First-principles data

Formula, Space group, Case, Theory, Remark, Result
ScAg5, F-43m, -, PBEsol, -, E_f -0.07 eV per atom
CuCdAlTe3, Cm, -, r²SCAN+rVV10, -, density 5.52 g/cm³; energy relative to competing phases 16 meV atom⁻¹; cohesive energy E_c 3.21 eV per atom
Sr2IrPdN2, Pmmm, -, HSE06, doubtful: it includes the strain energy of another functional's geometry, E_f -0.51 eV per atom
ScAlN2, P-4m2, "+2% biaxial strain in the (001) plane, other dimensions held", WC, -, computed VBM–CBM gap 2.12 eV
Pd(NO3)2, P21/c, "C substituting for O, 4e site (0.33, 0.19, 0.96)", r²SCAN+rVV10 with HSE06 band edges, -, (+1/0) charge transition level above the VBM 0.86 eV; (+1/0) charge transition level below the CBM 2.68 eV; (0/−1) charge transition level above the VBM 2.14 eV; (0/−1) charge transition level below the CBM 1.40 eV
AgCuZrS3, Pnma, -, r²SCAN + SOC, -, spin-orbit-induced spin splitting in the valence band 0.00 meV; k-linear spin-splitting coefficient of the valence band 0.00 eV Å; spin splitting Δ_CB 0.00 meV; spin-splitting parameter α of the conduction band 0.00 eV Å
body-centered tetragonal Pa(110) on top of B32 LiGa(111), -, -, r²SCAN+rVV10, -, work of interfacial separation 1.52 J m⁻²; minimum distance across the interface d_min 2.86 Å; work function of Pa minus that of LiGa 0.444 eV
CsAgPuBr5, C2/c, -, r²SCAN+rVV10, -, on-site magnetic moment m_Pu 4.81 μ_B